compound  space group  functional  unit cell volume [Å³]  number of atoms in the cell  volume per atom [Å³]
monoclinic TaS2  P21/c  PBEsol  233.3  12  19.44